ZnNiOS (P63mc); DFT-r2SCAN; energy above the hull (EAH) 264 meV/atom; cohesive energy 3.79 eV per atom; theoretical density 5.22 g/cm³
Na$_2$LaO$_6$I (R$\bar{3}$); HSE06+BSE (remark: doubtful); lowest direct exciton binding energy 1.671 eV; 589 nm refractive index with excitonic contributions included 1.907
marcasite FeTe$_2$ (101) surface, Te termination above Fe; DFT-r2SCAN; direction-averaged surface stress (tensile positive) 0.2 N/m
PdPt3Sn8 (Pm-3m); AM05 (remark: doubtful); average DOS within approximately ±0.4 eV of the Fermi level 0.421 states/eV per atom
CuGa2AsTe2 (Cm); DFT-HSE06; theoretical smallest valence-to-conduction band separation at the same k-point 0.96 eV; theoretical electronic band gap E$_g$ with SOC included 0.80 eV
Li5SiP3 (Cc); DFT-r2SCAN; m*$_{DOS}$ (electrons) 3.8 m₀; effective conduction band density of states (300 K) 1.9e+20 cm^-3; spacing of the two lowest CBs 0.36 eV; effective mass of holes 1.7 m₀; DOS effective mass m*$_{DOS}$ (holes) 3.7 m₀; N$_V$ (300 K) 1.8e+20 cm^-3
Zr-Rh-Ga compound ZrRhGa$_5$ (P4/mmm); DFT-r2SCAN; reflectivity for light of wavelength 450 nm 51 %; reflectivity for light of wavelength 550 nm 51 %; reflectivity for light of wavelength 633 nm 53 %; reflectivity for light of wavelength 650 nm 52 %
Cmc21 Bi2SiO5(100) on Pm-3m SrTiO3(100), fit 2; r2SCAN+rVV10 with HSE06 band edges; valence band offset (Bi$_2$SiO$_5$ relative to SrTiO$_3$) 0.278 eV; conduction band offset (Bi$_2$SiO$_5$ relative to SrTiO$_3$) 0.680 eV
Y$_7$C$_2$NI$_{12}$ (P$\bar{1}$); r2SCAN+rVV10 shifted to the HSE06 gap; refractive index at 589 nm in a direction 40° from the b axis 2.39; refractive index at 589 nm at 32° to the c axis 2.42; refractive index n at 20° from [100] (λ = 589 nm) 2.53
Mn-Ni-Al compound MnNi$_8$Al$_2$ (C2/m); DFT-r2SCAN; V$_{zz}$(Mn) -0.66 ×10²¹ V/m²; η of the EFG at Mn 0.92; magnitude of C$_Q$(Mn) 5.27 MHz; highest nuclear quadrupole resonance frequency of manganese 1.41 MHz; V$_{zz}$(Al) -0.63 ×10²¹ V/m²; η of the EFG at Al 0.80
CaB$_2$N$_2$H$_{10}$ (C2); r2SCAN+rVV10; DOS effective mass m*$_{DOS}$ (holes) 2.6 m₀; N$_V$ (300 K) 1.1e+20 cm^-3; energy separation ΔE to the next valence band 0.46 eV
Ba$_8$Si$_6$Bi (Pbcn); DFT-r2SCAN; total spin mag. moment incl. SO coupling 0.98 μB per formula unit
Nb-Mo-Co compound Nb$_2$MoCo (P4/mmm); DFT-PBEsol (remark: without LO-TO splitting); top zone-centre optical mode 242 cm^-1
CaBiF5 (P21/c); DFT-r2SCAN; cell volume per atom 14 A^3/atom
Mg4Te3Se (P-4m2), electrons; r2SCAN + SOC; max. power factor/τ (T = 300 K) 2.1 ×10¹⁰ W/(m K² s); max. power factor/τ (T = 600 K) 9.0 ×10¹⁰ W/(m K² s); max. power factor/τ (T = 900 K) 20 ×10¹⁰ W/(m K² s)
barium magnesium arsenide (BaMgAs$_2$) (Fmm2), p-type carriers; r2SCAN + SOC (remark: The undoped crystal's own electrons and holes change the coefficient by 10 μV/K or more up to 10²⁰ per cm³ at 300 K, up to 10²¹ at 600 K and up to 10²¹ at 900 K, and the second set's often at heavier doping and lower temperature too. Those values, of which some even have their sign reversed, hang on the gap, and on giving electrons and holes the same relaxation time. r2SCAN usually makes a gap too narrow. HSE06 gives these bands a gap of 0.12 eV); Seebeck coefficient α for a doping density of 1e+18/cm³ at 600 K -100 μV/K; Seebeck coefficient α for a doping density of 1e+19/cm³ at 600 K -101 μV/K; Seebeck coefficient α for a doping density of 1e+20/cm³ at 600 K -99 μV/K; Seebeck coefficient α for a doping density of 1e+21/cm³ at 600 K 91 μV/K
W$_3$Te$_2$Se$_2$S$_2$ (P3m1); r2SCAN+rVV10 (remark: has imaginary modes); most negative vibrational frequency of the lattice -9 cm^-1
rubidium potassium lead oxide (RbKPbO$_3$) (C2/c); r2SCAN + SOC; valence-band spin splitting 0.00 meV; linear-in-k valence-band spin-splitting parameter 0.00 eV Å; CB spin splitting 0.00 meV; conduction-band spin-splitting constant α 0.00 eV Å
Ba$_2$CaCuSb$_2$F$_{14}$ (C2/c); r2SCAN+U; magnitude of C$_Q$(Ca) 2.30 MHz; highest nuclear quadrupole resonance frequency of calcium 0.467 MHz; V$_{zz}$(Cu) -16.7 ×10²¹ V/m²; η of the EFG at Cu 0.11; magnitude of C$_Q$(Cu) 88.9 MHz; highest nuclear quadrupole resonance frequency of copper 44.5 MHz
Ba-Pd-Ag compound Ba$_3$PdAg (Cmcm); DFT-r2SCAN; ⟨V$_{Bader}$⟩(Ba) 36.6 Å³; ⟨V$_{Bader}$⟩(Pd) 42.8 Å³; ⟨V$_{Bader}$⟩(Ag) 50.1 Å³
Mg$_2$Ni$_6$BC (Fm$\bar{3}$m); DFT-r2SCAN; nearest-neighbour Ni–C distance 1.87 Å; nearest-neighbour Ni–B distance 1.93 Å; nearest-neighbour Mg–Ni distance 2.69 Å
lithium nickel oxide (Li$_5$Ni$_7$O$_{12}$) (C2); r2SCAN+U; nearest-neighbour Ni–O distance 1.86 Å; nearest-neighbour Li–O distance 1.98 Å
Zr2Hg3In3 (P4mm); r2SCAN+rVV10; total magnetic moment per atom 0.0 μB per atom
Sr2ZnBiP (P21/m), at 600 K; r2SCAN+rVV10; upper cut-off frequency enclosing 50% of the integrated spectral thermal conductivity κ(ω) for 100 nm grains 38 cm^-1; upper cut-off frequency enclosing 90% of the integrated spectral thermal conductivity κ(ω) for 100 nm grains 102 cm^-1
TlAl(SO$_4$)$_2$ (P$\bar{3}$m1); r2SCAN shifted to the HSE06 gap + SOC; direct optical absorption onset E$_{onset}$ at 1 μm⁻¹ 6.77 eV; theoretical offset of the absorption onset above the band gap 0.44 eV; direct optical absorption onset E$_{onset}$ at 10 μm⁻¹ 6.94 eV; direct absorption coefficient at 589 nm 0.00 per μm; maximum theoretical PV efficiency for a 0.5-micrometer-thick absorber (direct absorption only) 0.0 %
α-CaAlF$_5$, substitutional Mg impurity at the Al site; r2SCAN with HSE06 band edges (remark: further charges may be stable); emission FWHM at 300 K for electron capture in charge state 0 0.96 eV
calcium cadmium fluoride (Ca$_3$CdF$_8$) (Pm$\bar{3}$m); PET-OMAD-S (machine-learned potential); bulk elastic modulus 93 GPa
C$_{10}$H$_{12}$O$_8$ (P$\bar{1}$), external pressure of 2 GPa; DFT-r2SCAN; theoretical band gap 3.3 eV
barium strontium fluoride (Ba$_4$SrF$_{10}$) (I4/m); DFT-r2SCAN; Pugh's ductility index (B/G) 2.36; longitudinal sound velocity 4.54 km s⁻¹; shear sound velocity 2.36 km s⁻¹; average sound speed v$_{avg}$ 2.64 km s⁻¹; Debye temperature 295 K; glass limit of κ$_{lat}$ 0.72 W/(m·K)
iron aluminum oxide (Fe$_6$Al$_2$O) (Fm$\bar{3}$m); PET-OMat-S (machine-learned potential) (remark: doubtful: the cell is unstable against strain in DFT); Hill shear modulus 10.55 GPa; Hill-averaged Young's modulus 30.07 GPa; elastic tensor component C$_{11}$ 67.51 GPa; elastic tensor component C$_{12}$ 65.78 GPa; elastic tensor component C$_{44}$ 31.14 GPa; Voigt-Reuss-Hill Poisson ratio ν$_{VRH}$ 0.424
Ni-In compound Ni$_5$In (P$\bar{6}$2m); PBEsol+SOC; theoretical band gap 0.0 eV
hexagonal Rb$_2$MnF$_6$, ferromagnetic configuration; mTASK; total magnetic moment per atom 0.3 μB per atom